- W4Pt5Cu (P4/mmm): DFT (r2SCAN) interband imaginary permittivity ε″ at 3 eV 21, interband imaginary permittivity ε″ at 5 eV 12
- CaScP (I4/mmm): DFT (r2SCAN) interband imaginary permittivity ε″ at 0.5 eV 12, interband imaginary permittivity ε″ at 0.75 eV 10, interband imaginary permittivity ε″ at 1 eV 9.0, interband imaginary permittivity ε″ at 1.25 eV 6.4, interband imaginary permittivity ε″ at 1.5 eV 5.9, interband imaginary permittivity ε″ at 2 eV 4.6
- Au8GeSb2 (C2/m): DFT (r2SCAN) interband imaginary permittivity ε″ at 3 eV 8.5, interband imaginary permittivity ε″ at 5 eV 5.7
- W2MnFe3 (P6_3/mmc): DFT (r2SCAN) interband imaginary permittivity ε″ at 3 eV 22, interband imaginary permittivity ε″ at 5 eV 13